Computed values

r²SCAN run on Sr5Sn2P6 (strontium tin phosphide) [Pbam, No. 55], (221) surface plane (remark: may be polar) finished: surface formation energy = 0.73 J m-2
r²SCAN run on ZrGe2O6(11-1) slab [C2/c, No. 15], O-terminated, with Ge beneath finished: surface formation energy = 0.84 J m-2
r²SCAN run on TeO2(11-21) slab [P3_221, No. 154] (remark: perhaps lowered by a distortion) finished: surface formation energy = 0.21 J m-2
r2SCAN+rVV10 run on Sr14Ge11N6(012) slab [Pmmn, No. 59] finished: surface formation energy = 0.88 J m-2
r2SCAN+rVV10 run on Na5AsS4Br2(102) slab [Amm2, No. 38] finished: surface formation energy = 0.38 J m-2
r2SCAN+rVV10 run on In2GeSe(101) slab [I-42d, No. 122], terminated by half a plane of In, with Se beneath finished: surface formation energy = 0.75 J m-2
r²SCAN run on Ba5Bi2O2 (barium bismuth oxide) [P4/mmm, No. 123], (210) surface plane finished: surface formation energy = 0.49 J m-2
GGA-PBEsol run on ZrTi4N6 (zirconium titanium nitride) [Cmcm, No. 63], (130) surface plane finished: surface formation energy = 1.61 J m-2
LDA run on alpha-Li2IrO3(010) slab [C2/m, No. 12], 4.2 Å thin film (remark: doubtful: it includes the strain energy of another functional's geometry) finished: surface formation energy = 2.99 J m-2
r²SCAN run on Zr2W3Si (zirconium tungsten silicide) [P4_332, No. 212], (211) surface plane finished: surface formation energy = 2.57 J m-2
r2SCAN+rVV10 run on YGa3Te6 (yttrium gallium telluride) [P-31c, No. 163], (21-31) surface plane finished: surface formation energy = 0.35 J m-2
r²SCAN run on Zr2WRe3 [R-3m], (0001) surface finished: surface formation energy = 2.95 J m-2